With r2SCAN+rVV10 shifted to the HSE06 gap, we obtain for C11H15BO3 (P-1) a refractive index (589 nm, 36° from c) of 1.57, a refractive index at 589 nm in a direction 38° from the a axis of 1.80 and a refractive index at 589 nm in a direction 52° from the a axis of 1.83.

Calculations on Pt2ScSi (Cmcm) with DFT (r2SCAN) yield an incompressibility of 189 GPa.

With vdW-DF-cx, we obtain for Pt3Rh (Pm-3m) an atomic volume of 14.8 Å³ per atom.

Calculations on Be3Ba3AsP2H3 (R3) with WC yield a hole conductivity effective mass (directional harmonic mean) of 1.726 mₑ.

With DFT (r2SCAN), we obtain for In3Au2Y (Pmc21) a real permittivity ε′ at 633 nm of -12 and an imaginary part of the dielectric constant at a wavelength of 633 nm of 29.

With DFT (r2SCAN), we obtain for HfTiMnRh (P4mm) a 5d-projected electron count per Hf site in the occupied bands of 3.1, an occupied Hf 5d band centre relative to EF of -2.69 eV, a 3d-projected electron count per Ti site in the occupied bands of 2.8, an occupied Ti 3d band centre relative to EF of -2.19 eV, a 3d-projected electron count per Mn site in the occupied bands of 6.0 and an occupied Mn 3d band centre relative to EF of -1.46 eV.

Calculations on CdMgAsCl (I212121) with r2SCAN+rVV10 yield a ρ of 3.72 g cm⁻³, a signed distance to the hull of all other phases (positive above) of 176 meV atom⁻¹ and a cohesive energy (E_coh) of 2.77 eV/atom.

Calculations on F vacancy in BaSb2F12 (P-1) (site 2i at 0.46 0.78 0.09) with DD-RSH-CAM (remark: further charges may be stable) yield a donor level (+/0) above Ev of 8.33 eV, a donor level (+/0) below Ec of 3.36 eV, an acceptor level (0/-) above Ev of 8.65 eV and an acceptor level (0/-) below Ec of 3.04 eV.

Calculations on SnPbLa2O6 (R-3) with DFT (PBEsol) yield a lattice constant a of 6.153 Å, a unit cell dimension c of 14.53 Å, a ρ of 7.319 g cm⁻³ and a mean NN distance of 2.179 Å.

With r2SCAN+rVV10, we obtain for C10H13NO5 (P-1) a valence-band separation Ev1 − Ev2 of 0.19 eV.

With DFT (r2SCAN), we obtain for LaAcNpN4 (I4mm) an E(VB) − E(VB−1) in the spin channel of the valence-band maximum of 0.00 eV.

With DFT (r2SCAN), we obtain for Sn5Co2Y4 (C2/m) a stiffness coefficient c46 of 4.8 GPa.